crystal  space group  theory  result
2H-Ag  -  PBE  cell volume 35.69 Å³; number of atoms in the cell 2; volume per atom 17.84 Å³
RbKTe  P4/nmm  PBEsol+D3  cell volume (6 atoms) 253.1 Å³
Li11Ti5O16  P-1  r2SCAN  cell volume 280.3 Å³; number of atoms in the cell 32
orthorhombic InS  Pnnm  PET-MAD-S 1.6 (machine-learned potential)  cell volume 197.9 Å³; number of atoms in the cell 8
Ti2Cu  Fmmm  optPBE-vdW  cell volume 186.3 Å³; number of formula units Z 4
SbGa3Se6  P21/m  PET-OMat-S+D3(BJ) (machine-learned potential)  cell volume (Z = 2) 485.7 Å³; volume per atom 24.28 Å³
SrCaAg  C2/m  r2SCAN  cell volume (Z = 4) 425.8 Å³
Er2Zr2O7  C2/m  MACE-MPA-0 (machine-learned potential)  cell volume (22 atoms) 365.4 Å³
PdPt3Si4  Pm  revPBE  cell volume (8 atoms) 124.2 Å³
beta-CuAlO2  -  SevenNet-0 (machine-learned potential)  cell volume (Z = 4) 184.6 Å³
LiLuS2  R-3m  r2SCAN  cell volume (hexagonal axes, 12 atoms) 232.7 Å³
Ca3C18F2  P3m1  r2SCAN+rVV10  cell volume (Z = 1) 239.0 Å³
Ge6SnTe8  R-3  r2SCAN+rVV10  cell volume (hexagonal axes, 45 atoms) 1391 Å³
Y2MnIrO6  P21/c  HSE06  cell volume (20 atoms) 225.4 Å³
La3TiP5  P63/mcm  r2SCAN  cell volume 387.5 Å³; number of atoms in the cell 18
LiPd2Cu9  P-3m1  mBEEF  cell volume 145.0 Å³; number of atoms in the cell 12
Y3Hf2ZrP6  C2/m  HSE06  cell volume (24 atoms) 479.7 Å³
TaMoTe3I  Pmmn  r2SCAN+rVV10  cell volume (Z = 4) 638.2 Å³; volume per atom 26.59 Å³
zinc-blende GaSb  -  LDA  cell volume (8 atoms) 222.1 Å³; volume per atom 27.76 Å³
GeC3  P-4m2  PBEsol  cell volume 34.33 Å³; number of atoms in the cell 4; volume per atom 8.584 Å³
NaLiV3O7  Fmmm  PBE+U  cell volume 1067 Å³; number of formula units Z 8
Ru2PdNiSiGe3  Cm  PBEsol  cell volume (Z = 4) 453.6 Å³
cubic BAs  F-43m  LDA  cell volume 107.1 Å³; number of atoms in the cell 8
MgAlPSe  R3m  PET-OMat-S (machine-learned potential)  cell volume (hexagonal axes, 12 atoms) 283.3 Å³
NdScOS2  P4/nmm  PBEsol  cell volume 182.2 Å³; number of atoms in the cell 10
CdZn2Se2Te  P3m1  PBEsol  cell volume (12 atoms) 312.9 Å³
Sc6Si  P63/mmc  r2SCAN  cell volume 651.6 Å³; number of atoms in the cell 28
Nb2ReB2  P4/mbm  r2SCAN  cell volume 120.0 Å³; number of atoms in the cell 10
In2GaP3  Imm2  PBEsol  cell volume (Z = 2) 281.5 Å³
CeRu2P2  I4/mmm  r2SCAN  cell volume 161.5 Å³; number of formula units Z 2
Ba2LaAg3O6  P4/mmm  r2SCAN  cell volume (Z = 1) 211.4 Å³
ZnBeTe2  P-4m2  r2SCANh  cell volume 101.9 Å³; number of formula units Z 1; volume per atom 25.48 Å³